Computed values

[DFT-r2SCAN] CaCr₄S₈ (space group R-3m): energy of formation = -1.12 eV per atom
[r2SCAN+rVV10] AuGa₁₅Bi₈P₈ (space group C2): energy of formation = -0.16 eV per atom